Calculated properties

orthorhombic BaCaTi2O6 (space group Pmm2, No. 25); r2SCAN; formation energy from the elements: -3.40 eV/atom
tetragonal GeS4 (space group I-4c2, No. 120); r2SCAN+rVV10; mass density: 2.63 g/cm^3; energy relative to competing phases: 94 meV/atom; cohesive energy per atom: 3.42 eV/atom
monoclinic Ge3SeS2 (space group P21/m, No. 11); r2SCAN and r2SCAN+rVV10; highest LO frequency of the IR-active modes: 317 cm-1
triclinic C14H14Br2N6O (space group P-1, No. 2); r2SCAN+rVV10; mh at 15° to [001]: 9.1 m0; hole effective mass at 23° from the normal to the ac plane: 9.5 m0; effective mass of holes at 3° to the bc-plane normal: 39 m0
rhombohedral CaPtCu2 (space group R3m, No. 160); HSE06; atomic volume: 19.4 Å³/atom
high-pressure orthorhombic iron tetraphosphide, electrons in the conduction band; r2SCAN+SOC (remark: The undoped crystal's own electrons and holes change the coefficient by 10 μV/K or more up to 10¹⁸ per cm³ at 900 K, and the second set's often at heavier doping and lower temperature too. Those values hang on the gap, and on giving electrons and holes the same relaxation time. r2SCAN usually makes a gap too narrow. HSE06 gives these bands a gap of 1.81 eV); maximum power factor divided by relaxation time at 300 K: 24 ×10¹⁰ W/(m K² s); maximum power factor divided by relaxation time at 600 K: 62 ×10¹⁰ W/(m K² s); maximum power factor divided by relaxation time at 900 K: 86 ×10¹⁰ W/(m K² s)
orthorhombic Li4Fe2O5 (space group Cmmm, No. 65); r2SCAN+U shifted to the HSE06 gap; index of refraction for a-polarized light (589 nm): 2.13; RI at 589 nm (along b): 2.07; index of refraction for c-polarized light (589 nm): 2.18
junction between AlGaP (68.75% Al) and AlP, coherently strained to (110)-oriented GaP; HSE06+SOC; conduction band offset ΔEc (positive if lower in the first layer): -0.186 eV; valence band offset ΔEv (positive if lower in the second layer): 0.185 eV; calculated band gap Eg of the first layer: 2.195 eV; calculated band gap Eg of the second layer: 2.193 eV
half-Heusler LiMgBi (space group F-43m); r2SCAN and r2SCAN+rVV10; max. EO coefficient rij: 4.50 pm/V; largest product of the cubed refractive index and the Pockels coefficient: 137 pm/V; largest electro-optic n³r normalised to the permittivity along the field: 9.60 pm/V; refractive index: 3.123
monoclinic Sr3Al2P4 (space group C2/c, No. 15), at 600 K; r2SCAN; cutoff frequency for 50% of the phonon heat transport: 42 cm-1; cutoff frequency for 90% of the phonon heat transport: 123 cm-1
Ir (111) on top of IrO2 (110); r2SCAN+rVV10; work of separation: 2.38 J/m²; work of adhesion (limited to the metal's work of cohesion): 2.38 J/m²; wetting angle θ: 101 °; equilibrium interface separation deq: 1.78 Å
B2 caesium hydride; PBEsol; formation energy from the elements: -0.19 eV/atom [measured: CsH (Fm-3m): formation enthalpy = -12 kcal/mol (298 K)]